First-principles data

NiRuW2 (Pmm2), under uniaxial strain of +2% in the [001] direction, other dimensions fixed by DFT (r2SCAN) → mean Fermi velocity 3.490 10⁵ m/s, energy relative to the unstrained cell 7.475 meV/atom, uniaxial stress, positive in tension 8.441 GPa
CsCl-type PdMn, under biaxial strain of +2.4% in the (001) plane, other dimensions fixed by rev-vdW-DF2 (remark: not the ground state; doubtful) → mean Fermi velocity 4.994 10⁵ m/s
Te2Se (P-3m1) by r2SCAN+D3(BJ) → mean Fermi velocity 6.168 10⁵ m/s, energy relative to the P63mc structure 25.59 meV/atom
CoScC2 (Amm2) by WC (remark: doubtful) → mean Fermi velocity 2.420 10⁵ m/s
ordered Ba0.75Ca0.25 (Fm-3m), using the Ba3Sr cell parameters by rMS-RPBEl (remark: doubtful) → mean Fermi velocity 1.967 10⁵ m/s
SnAlAg2 (P4/mmm) by DFT (LDA) (remark: doubtful) → mean Fermi velocity 10.87 10⁵ m/s
B2 ZnSc by LDA+SOC (remark: doubtful) → mean Fermi velocity 3.129 10⁵ m/s
PdHf (P4/nmm) by PBEsol+SOC (remark: doubtful) → mean Fermi velocity 2.731 10⁵ m/s
BaNa2Y (P4/mmm) by DFT (LDA) (remark: doubtful) → mean Fermi velocity 2.202 10⁵ m/s
HfAgGe (P-6m2) by rSCAN (remark: doubtful) → mean Fermi velocity 3.045 10⁵ m/s
PdCa2 (I4/mmm) by hybrid DFT (HSE06) → mean Fermi velocity 6.578 10⁵ m/s
tantalum disulfide (TaS2) (R-3m) by HSE06+D3(BJ) → mean Fermi velocity 6.811 10⁵ m/s
IrRuSc2 (P4/mmm), using the Sc2RuNi cell parameters by OFR2 → mean Fermi velocity 6.932 10⁵ m/s
MgZr2Ti (P4/mmm) by PBEsol+SOC (remark: doubtful) → mean Fermi velocity 2.641 10⁵ m/s
SrCa2Ga (P4/mmm) by r2SCAN+rVV10 (remark: doubtful) → mean Fermi velocity 4.353 10⁵ m/s
ZnNiPtTi (I-4m2), -2.25% strain applied along the [100] axis by DFT (r2SCAN) → mean Fermi velocity 1.838 10⁵ m/s, energy relative to the unstrained cell 1.475 meV/atom, uniaxial stress, positive in tension -1.622 GPa
PbRu (Pm-3m) by r2SCAN+SOC → mean Fermi velocity 5.260 10⁵ m/s
CuAgYLa (P4mm) by hybrid DFT (HSE06) (remark: doubtful) → mean Fermi velocity 5.025 10⁵ m/s